Task: estimate the r2SCAN with HSE06 band edges result for the point defect O_i in tetragonal strontium tin oxide in I4/mcm, No. 140 (remark: further charges may be stable).
Answer: N_unpaired (q = +1) 1, N_unpaired (q = 0) 0.00 and N_unpaired (q = -2) 0.00

Task: estimate the r2SCAN+rVV10 with HSE06 band edges result for Te on Cd's site in MgCdTe2 in I-42d (remark: further charges may be stable).
Answer: N_unpaired (q = +2) 0.00, N_unpaired (q = +1) 1, N_unpaired (q = 0) 0.00 and N_unpaired (q = -2) 0.00

Q: What does r2SCAN with HSE06 band edges give for the point defect Ni_Cu in monoclinic Cu3In2GaSe6 in C2, No. 5 (Wyckoff 4c, x = 0.17, y = 0.5, z = 0.33)?
A: The N_unpaired (q = +1) is 2 and the N_unpaired (q = 0) is 1.

Task: estimate the r2SCAN+rVV10 with HSE06 band edges result for the point defect V_Se in hexagonal W3Te2Se4 in P-6m2, No. 187 (on the 2g position, fractional coordinates 0, 0, 0.25) (remark: further charges may be stable).
Answer: N_unpaired (q = 0) 0.00, N_unpaired (q = -1) 1 and N_unpaired (q = -2) 0.00